Simulation summary

formula & space group & functional & result \\
\hline
monoclinic Ti$_2$Mn$_4$Al$_3$C$_3$ & C2/c & r2SCAN & main component V$_{zz}$ of the EFG tensor at Ti -0.43 ×10²¹ V/m²; EFG asymmetry (Ti) 0.70; Ti NQCC (absolute value) 2.57 MHz; highest NQR transition frequency for Ti 0.522 MHz \\
Dy2Pd2In & P4/mbm & r2SCAN & Drude plasma frequency 3.8 eV; ⟨v_F²⟩^(1/2) 0.50 ×10⁶ m/s; density of states at the Fermi level for both spins 0.47 per eV per atom; electron–phonon coupling constant λ 0.39; transport e-ph coupling strength (λ$_{tr}$) 0.42; phonon energy ħω where cumulative λ$_{tr}$(ω) reaches λ$_{tr}$/2 9.8 meV \\